orthorhombic Ga<sub>2</sub>Co<sub>6</sub>Nb<sub>3</sub>Si (space group Immm) by DFT (r2SCAN) -> density 8.61 g/cm³, energy above competing phases 24 meV/atom, cohesive energy 5.21 eV/atom, states at Fermi level 0.13 per eV per atom
hexagonal Al<sub>13</sub>Th<sub>7</sub> (space group P-6) by DFT (r2SCAN) -> density 6.74 g/cm³, energy above competing phases 63 meV/atom, cohesive energy 4.84 eV/atom, states at Fermi level 0.37 per eV per atom
orthorhombic BeLi<sub>2</sub>F<sub>4</sub> (space group Cmcm) by DFT (r2SCAN) -> electronic permittivity 1.93
Li2Lu5H2Te6 (space group P-3m1) by DFT (r2SCAN) -> density 8.05 g/cm³, energy above competing phases 173 meV/atom, cohesive energy 3.98 eV/atom, states at Fermi level 0.35 per eV per atom
LaPrZn6Si4 (space group P6/mmm), +1.2% biaxial strain in the (0001) plane by PET-OMat-S (machine-learned potential) -> volume 18.7 Å³/atom
hexagonal close-packed Ir, at 10 gigapascals by WC -> density of states within about 0.2 eV of the Fermi level 1.127 states/eV per atom
K2PdC2 (space group P-3m1) by PET-OMAD-S (machine-learned potential) -> volume 23.4 Å³/atom
tetragonal IrNiLuB<sub>2</sub> (space group I-4m2) by DFT (r2SCAN) -> root-mean-square Fermi velocity 6.54 10⁵ m/s